Calculated properties

[r2SCAN] Y4C2PH (Cmcm): convex hull distance ΔE_hull = 0.0 meV/atom, atomisation energy per atom = 5.58 eV per atom, total density of states (TDOS) at EF = 0.008 per eV per atom, band-structure Sommerfeld coefficient γ_band = 0.16 mJ/(mol K²), ρ = 4.83 g/cm3
[r2SCAN] CsCl-type RhSc: EPC constant λ = 0.06, share of the total EPC constant due to the three lowest-frequency phonon branches = 44 %, superconducting Tc = 0.00 K, anisotropic superconducting transition temperature = 0.00 K, electronic specific heat coefficient γ including electron-phonon enhancement = 1.3 mJ/(K² mol of formula units), total DOS at the Fermi level (both spins) = 0.26 per eV per atom [experimental value: Sommerfeld coefficient 1.57 mJ/(mol K²) (CsCl type)]
[PBEsol+DMFT] Cu4Ni4Rh (I4/mmm): electronic heat capacity coefficient = 55.611 mJ/(mol K²)
[LDA] B1 aluminum nitride (AlN): mean linear expansion coefficient α at 300 K = 6.446 ppm/K, Grüneisen parameter at 300 K = 1.659, molar heat capacity at constant pressure and 300 K = 31.84 J/(mol K), third-law entropy at 298.15 K = 19.780 J/(mol K) [experimental value: AlN (P63mc): linear thermal expansion coefficient 4.8 10⁻⁶/K (ceramic), heat capacity 30.2 J/(mol K) (ceramic, 300 K); AlN (hexagonal, P63mc): standard entropy 20 J/(mol K) (298.15 K)]
[r2SCAN] Ni21In2P6 (Fm-3m): convex hull distance ΔE_hull = 0.0 meV/atom, atomisation energy per atom = 4.65 eV per atom, total density of states (TDOS) at EF = 0.39 per eV per atom, band-structure Sommerfeld coefficient γ_band = 26.7 mJ/(mol K²), ρ = 8.23 g/cm3
[r2SCAN] B33 NiHf: phonon contribution to the entropy (T = 50 K) = 8.0 J/(mol K), phonon contribution to the entropy (T = 100 K) = 26.0 J/(mol K), phonon contribution to the entropy (T = 200 K) = 54.2 J/(mol K), phonon contribution to the entropy (T = 298 K) = 72.8 J/(mol K), phonon contribution to the entropy (T = 600 K) = 106.8 J/(mol K), phonon contribution to the entropy (T = 1000 K) = 132.2 J/(mol K)
[r2SCAN] Ga3Ta (I4/mmm): convex hull distance ΔE_hull = 5 meV/atom, atomisation energy per atom = 4.32 eV per atom, total density of states (TDOS) at EF = 0.16 per eV per atom, band-structure Sommerfeld coefficient γ_band = 1.52 mJ/(mol K²), ρ = 10.41 g/cm3, SOC-corrected formation energy = -0.199 eV per atom
[r2SCAN] Fe2DySiC (Cmcm): convex hull distance ΔE_hull = 0.0 meV/atom, total density of states (TDOS) at EF = 0.35 per eV per atom, band-structure Sommerfeld coefficient γ_band = 4.10 mJ/(mol K²), ρ = 7.73 g/cm3, total magnetic moment without the 4f contribution = 0.00 μB per formula unit
[harmonic phonons in HSE06 (as a correction to r²SCAN's, with PBEsol+U's Born charges)] Mn5Na4O12 (C2), element: O: HSE06 ratio of the top to the bottom of the first phonon gap (1 if gapless) = 1, ZPE (HSE06) = 72.9 meV/atom, phonon entropy at 298 K calculated with the HSE06 hybrid functional = 349 J/(mol K), CV (298 K, harmonic, HSE06) = 384 J/(mol K), average vibrational frequency of oxygen atoms with the HSE06 hybrid functional = 479 1/cm, O mean force constant ⟨F⟩ from HSE06 = 238 N/m
[PBEsol+DMFT] RhTiHf2 (P4/mmm): electronic heat capacity coefficient = 15.304 mJ/(mol K²)
[PBEsol+DMFT] HfTiCSi (Pm): electronic heat capacity coefficient = 3.364 mJ/(mol K²)
[r²SCAN+rVV10] lucabindiite (KAs4O6Cl): Cv (T = 50 K) = 76 J/(mol K), Cv (T = 100 K) = 137 J/(mol K), Cv (T = 200 K) = 199 J/(mol K), Cv (T = 298 K) = 236 J/(mol K), Cv (T = 600 K) = 278 J/(mol K), Cv (T = 1000 K) = 292 J/(mol K)
[r²SCAN+rVV10] Y2Te (Pnma): convex hull distance ΔE_hull = 1 meV/atom, atomisation energy per atom = 4.80 eV per atom, total density of states (TDOS) at EF = 0.66 per eV per atom, band-structure Sommerfeld coefficient γ_band = 4.65 mJ/(mol K²), ρ = 5.87 g/cm3, SOC-corrected formation energy = -1.065 eV per atom
[r²SCAN+rVV10] In2Mg2Se5 (P-3m1): phonon contribution to the entropy (T = 50 K) = 50.4 J/(mol K), phonon contribution to the entropy (T = 100 K) = 131.4 J/(mol K), phonon contribution to the entropy (T = 200 K) = 255.6 J/(mol K), phonon contribution to the entropy (T = 298 K) = 338.4 J/(mol K), phonon contribution to the entropy (T = 600 K) = 490.5 J/(mol K), phonon contribution to the entropy (T = 1000 K) = 604.8 J/(mol K)
[PBEsol+DMFT] ZnNi3S4 (P-43m): electronic heat capacity coefficient = 22.480 mJ/(mol K²)
[r2SCAN] Hg4Mg2PuCe (R-3m): convex hull distance ΔE_hull = 0.0 meV/atom, atomisation energy per atom = 2.00 eV per atom, total density of states (TDOS) at EF = 0.67 per eV per atom, band-structure Sommerfeld coefficient γ_band = 12.56 mJ/(mol K²), ρ = 10.61 g/cm3, SOC-corrected formation energy = -0.480 eV per atom
[r2SCAN] InZn2Pt2PdZr3 (Amm2): convex hull distance ΔE_hull = 0.0 meV/atom, atomisation energy per atom = 5.05 eV per atom, total density of states (TDOS) at EF = 0.53 per eV per atom, band-structure Sommerfeld coefficient γ_band = 11.34 mJ/(mol K²), ρ = 10.37 g/cm3, SOC-corrected formation energy = -0.837 eV per atom
[r2SCAN] Sn12Y20C (P2/m): convex hull distance ΔE_hull = 0.0 meV/atom, atomisation energy per atom = 4.79 eV per atom, total density of states (TDOS) at EF = 0.51 per eV per atom, band-structure Sommerfeld coefficient γ_band = 39.3 mJ/(mol K²), ρ = 5.83 g/cm3, SOC-corrected formation energy = -0.874 eV per atom
[r2SCAN] Sc3Cu3Ge2Si (P-62m): convex hull distance ΔE_hull = 0.0 meV/atom, atomisation energy per atom = 4.73 eV per atom, total density of states (TDOS) at EF = 0.15 per eV per atom, band-structure Sommerfeld coefficient γ_band = 3.24 mJ/(mol K²), ρ = 5.81 g/cm3
[r2SCAN] Ga3PtCe (I4mm): convex hull distance ΔE_hull = 6 meV/atom, atomisation energy per atom = 4.50 eV per atom, total density of states (TDOS) at EF = 0.63 per eV per atom, band-structure Sommerfeld coefficient γ_band = 7.40 mJ/(mol K²), ρ = 9.21 g/cm3, SOC-corrected formation energy = -0.863 eV per atom
[r²SCAN, quasi-harmonic to first order, at constant pressure, with the electrons' part, if any] MnNi4Al3 (Im-3m): r2SCAN isobaric heat capacity at 300 K = 185.6 J/(mol K)
[r²SCAN+rVV10] SnCdTl2S4 (I-42m): phonon contribution to the entropy (T = 50 K) = 81.6 J/(mol K), phonon contribution to the entropy (T = 100 K) = 160.0 J/(mol K), phonon contribution to the entropy (T = 200 K) = 270.4 J/(mol K), phonon contribution to the entropy (T = 298 K) = 343.2 J/(mol K), phonon contribution to the entropy (T = 600 K) = 478.4 J/(mol K), phonon contribution to the entropy (T = 1000 K) = 579.2 J/(mol K)
[r2SCAN] wurtzite-stannite HgCu2GeS4: phonon contribution to the entropy (T = 50 K) = 42.4 J/(mol K), phonon contribution to the entropy (T = 100 K) = 101.6 J/(mol K), phonon contribution to the entropy (T = 200 K) = 199.2 J/(mol K), phonon contribution to the entropy (T = 298 K) = 268.8 J/(mol K), phonon contribution to the entropy (T = 600 K) = 401.6 J/(mol K), phonon contribution to the entropy (T = 1000 K) = 502.4 J/(mol K)
[r2SCAN] NiNb2B3 (Fmmm): convex hull distance ΔE_hull = 59 meV/atom, atomisation energy per atom = 6.69 eV per atom, total density of states (TDOS) at EF = 0.18 per eV per atom, band-structure Sommerfeld coefficient γ_band = 2.52 mJ/(mol K²), ρ = 7.42 g/cm3
[r2SCAN] Ga3IrSr (Cmcm): convex hull distance ΔE_hull = 22 meV/atom, atomisation energy per atom = 4.07 eV per atom, total density of states (TDOS) at EF = 0.44 per eV per atom, band-structure Sommerfeld coefficient γ_band = 5.25 mJ/(mol K²), ρ = 8.12 g/cm3, SOC-corrected formation energy = -0.576 eV per atom
[r2SCAN] VTaLi2S4 (P-6m2): convex hull distance ΔE_hull = 18 meV/atom, atomisation energy per atom = 4.84 eV per atom, total density of states (TDOS) at EF = 0.09 per eV per atom, band-structure Sommerfeld coefficient γ_band = 1.68 mJ/(mol K²), ρ = 5.06 g/cm3, SOC-corrected formation energy = -1.388 eV per atom
[r2SCAN] Cu3RhZr4 (R-3m): convex hull distance ΔE_hull = 54 meV/atom, atomisation energy per atom = 5.28 eV per atom, total density of states (TDOS) at EF = 0.84 per eV per atom, band-structure Sommerfeld coefficient γ_band = 15.76 mJ/(mol K²), ρ = 7.86 g/cm3
[PBEsol] Mo3Ta (P4/mmm): softest optical mode frequency at q = 0 (negative if unstable) = 130.1 1/cm, mean linear expansion coefficient α at 300 K = 4.946 ppm/K, α⊥c(300 K) = 4.637 ppm/K, linear thermal expansion coefficient parallel to the c axis at 300 K = 5.565 ppm/K, Grüneisen parameter at 300 K = 1.588, molar heat capacity at constant pressure and 300 K = 94.92 J/(mol K)
[r2SCAN] ZnFe2La6 (Immm): convex hull distance ΔE_hull = 102 meV/atom, atomisation energy per atom = 3.80 eV per atom, total density of states (TDOS) at EF = 0.82 per eV per atom, band-structure Sommerfeld coefficient γ_band = 17.37 mJ/(mol K²), ρ = 6.36 g/cm3
[PBEsol+DMFT] Ga4Pd2CoCa (R-3m), using the CaCoNi2Ga4 cell parameters: electronic heat capacity coefficient = 12.608 mJ/(mol K²)
[r2SCAN] GaNi6W (P4/mmm): convex hull distance ΔE_hull = 20 meV/atom, atomisation energy per atom = 5.00 eV per atom, total density of states (TDOS) at EF = 0.77 per eV per atom, band-structure Sommerfeld coefficient γ_band = 14.56 mJ/(mol K²), ρ = 11.09 g/cm3, SOC-corrected formation energy = -0.161 eV per atom
[PBEsol+DMFT] NiSc2Mg2 (Fmmm): electronic heat capacity coefficient = 7.405 mJ/(mol K²)